Calculated properties

Crystal & Symmetry & Theory & Result \\
\hline
Li₂MgO₂ & P-3m1, no. 164 & BEEF-vdW & unit cell volume (5 atoms) 44.35 Å³; volume per atom 8.870 Å³ \\
Fr2ZnCdSb2 & Amm2 & PET-MAD-S 1.6 (machine-learned potential) & volume of the conventional unit cell (12 atoms) 480.0 Å³ \\
ZrBeHg & Cmcm, no. 63 & DFT-r2SCAN & unit cell volume (Z = 4) 206.9 Å³; volume per atom 17.24 Å³ \\
FeCu4Au5 & P4/mmm & DFT-r2SCAN & volume of the conventional unit cell (10 atoms) 146.4 Å³ \\
V₁₀Fe & C2/m, no. 12 & TM & volume of the unit cell (Z = 2) 283.7 Å³ \\
BaMo6Se2S6 & R-3 & DFT-PBE & conventional cell volume (hexagonal axes, 45 atoms) 927.9 Å³; volume per atom 20.62 Å³ \\
Pd₃H₄ & Pm-3m, no. 221 & DFT-r2SCAN & volume of the unit cell 61.53 Å³; number of atoms in the cell 7; volume per atom 8.790 Å³ \\
NH₄SbO₂ & P2₁/c, no. 14 & r²SCAN+rVV10 & unit-cell volume 318.1 Å³; number of formula units Z 4 \\
VTi3Si4 & Pmmm & DFT-r2SCAN & conventional cell volume (Z = 1) 111.9 Å³ \\
CSi₂ & I4/mmm, no. 139 & DFT (LDA) & unit cell volume 93.48 Å³; number of formula units Z 2; volume per atom 15.58 Å³ \\
CsYSTe & R3m, no. 160 & LAK & unit-cell volume (hexagonal axes, 12 atoms) 421.7 Å³; volume per atom 35.15 Å³ \\
Mg₂PtAg & Pmmm, no. 47 & optB88-vdW & cell volume V (4 atoms) 67.91 Å³ \\
LuPtAs & P6₃/mmc, no. 194 & DFT-PBE & unit cell volume (Z = 4) 235.9 Å³ \\
BaIrPdO₆ & P312, no. 149 & MS1 & unit-cell volume (Z = 1) 137.9 Å³; volume per atom 15.32 Å³ \\
Co₁₃Ir₄B₂ & Cmmm, no. 65 & DFT-r2SCAN & volume of the conventional unit cell (Z = 2) 430.5 Å³; volume per atom 11.33 Å³ \\
NiPt₂Sn₆ & P4bm, no. 100 & DFT-r2SCAN & cell volume 383.4 Å³; number of atoms in the cell 18; volume per atom 21.30 Å³ \\
zinc-blende niobium nitride & F-43m, no. 216 & DFT-PBE & volume of the unit cell 108.3 Å³; number of formula units Z 4; volume per atom 13.54 Å³ \\
BaNd₂NiO₅ & Immm, no. 71 & r²SCAN+U & cell volume V 267.7 Å³; number of atoms in the cell 18 \\
Cu₈Sn₂S₉ & P1, no. 1 & DFT-r2SCAN & unit-cell volume (Z = 1) 355.9 Å³; volume per atom 18.73 Å³ \\
Mg₃Rh₂PdIn₃ & P-62m, no. 189 & PET-OMat-S (machine-learned potential) & volume of the conventional unit cell 164.5 Å³; number of formula units Z 1 \\
InGaB2P3Sb & Cm & DFT-r2SCAN & unit cell volume (Z = 2) 292.9 Å³ \\
MoVSe₄ & Pmma, no. 51 & rVV10 & cell volume 251.8 Å³; number of formula units Z 2 \\
CsYHgSe₃ & Cmcm, no. 63 & DFT-PBEsol & cell volume V (24 atoms) 729.8 Å³ \\
AgAuBr₄ & I4/mcm, no. 140 & rev-vdW-DF2 & conventional cell volume (24 atoms) 654.5 Å³; volume per atom 27.27 Å³ \\
C₁₆H₂₈N₂O₁₀PtS₄ & P-1, no. 2 & r²SCAN+rVV10 & conventional cell volume 574.6 Å³; number of formula units Z 1 \\
Cu3Ta4O12 & Immm & DFT-HSE06 & unit cell volume 434.3 Å³; number of formula units Z 2 \\
Li₁₃W₁₅N₂₈ & R3, no. 146 & DFT-r2SCAN & cell volume (hexagonal axes, Z = 3) 1613 Å³ \\
Sr₃Sn₅ & Cmcm, no. 63 & BEEF-vdW & unit cell volume (32 atoms) 1051 Å³ \\
H₄MnO₂F₂ & C2/m, no. 12 & r²SCAN+rVV10 & unit cell volume (18 atoms) 155.6 Å³; volume per atom 8.643 Å³ \\
Cu₇Ge & Fm-3m, no. 225 & DFT-PBEsol & volume of the unit cell (32 atoms) 375.6 Å³ \\
WV2Ru & Fm-3m & DFT-PBEsol & volume of the unit cell (16 atoms) 218.0 Å³ \\
Nb2AlMo & Fm-3m & DFT-HSE06 & conventional cell volume (Z = 4) 264.9 Å³ \\